At the r2SCAN+U level, Ca₃Cr₂O₇ (space group Cmc2₁) shows a S_vib(50 K) of 8 J/(mol K), a S_vib(100 K) of 46 J/(mol K), a S_vib(200 K) of 140 J/(mol K), a S_vib(298 K) of 223 J/(mol K), a S_vib(600 K) of 406 J/(mol K) and a S_vib(1000 K) of 552 J/(mol K).